Computed values

barium magnesium diphosphate [P2$_{1}$/c, monoclinic] | r²SCAN | Ba phonon band center: 99 cm^-1 | Mg phonon band center: 317 cm^-1 | P phonon band center: 645 cm^-1 | O phonon band center: 512 cm^-1
BaAlSi5O2N7 [P1] | r²SCAN | Ba phonon band center: 70 cm^-1 | Al phonon band center: 462 cm^-1 | Si phonon band center: 551 cm^-1 | O phonon band center: 504 cm^-1 | N phonon band center: 654 cm^-1
CuGaRhO4 [P4122] | r²SCAN | mean phonon frequency: 361 cm^-1 | Debye temperature from the mean lattice vibrational frequency: 693 K | widest gap in the phonon density of states: 0 cm^-1 | zero-point vibrational energy (ZPVE): 67.1 meV per atom | specific heat capacity at constant volume c$_{V}$ (T = 298 K): 0.442 J g⁻¹ K⁻¹
TaSb3S8 [R-3m] | r2SCAN+rVV10 | Ta phonon band center: 105 cm^-1 | Sb phonon band center: 117 cm^-1 | S phonon band center: 221 cm^-1